compound, symmetry, method, result
rhombohedral Sr3Ni3Ga4, R3m, r²SCAN, elastic stiffness constant C11 110 GPa; elastic stiffness constant C12 44.0 GPa; elastic stiffness constant C13 46.5 GPa; elastic stiffness constant C33 94.4 GPa; elastic stiffness constant C44 35.6 GPa; elastic stiffness constant C14 8.0 GPa
NaCuZrTe3, Pnma, r2SCAN+rVV10, elastic stiffness constant C11 36.3 GPa; elastic stiffness constant C12 17.2 GPa; elastic stiffness constant C13 20.1 GPa; elastic stiffness constant C22 88.7 GPa; elastic stiffness constant C23 20.4 GPa; elastic stiffness constant C33 76.7 GPa
orthorhombic Li9Ge4, Cmcm, r²SCAN, elastic stiffness constant C11 81.1 GPa; elastic stiffness constant C12 28.8 GPa; elastic stiffness constant C13 -4.6 GPa; elastic stiffness constant C22 81.3 GPa; elastic stiffness constant C23 -4.6 GPa; elastic stiffness constant C33 122 GPa
gamma-CaP2O6, Cc, r²SCAN, elastic stiffness constant C46 -0.5 GPa
triclinic SmMoO4Br, P-1, r²SCAN, elastic stiffness constant C45 -0.2 GPa; elastic stiffness constant C46 2.5 GPa; elastic stiffness constant C56 1.4 GPa
YPt2Zn2, I4/mmm, r²SCAN, elastic stiffness constant C11 147 GPa; elastic stiffness constant C12 104 GPa; elastic stiffness constant C13 120 GPa; elastic stiffness constant C33 196 GPa; elastic stiffness constant C44 35.1 GPa; elastic stiffness constant C66 36.1 GPa
monoclinic La4Bi2SbAs, P2/m, r2SCAN+rVV10, elastic stiffness constant C46 18.4 GPa
monoclinic MnPdTiSe4, Cm, r²SCAN, elastic stiffness constant C44 23.4 GPa; elastic stiffness constant C55 21.9 GPa; elastic stiffness constant C66 17.0 GPa; elastic stiffness constant C15 -0.2 GPa; elastic stiffness constant C25 -7.1 GPa; elastic stiffness constant C35 1.3 GPa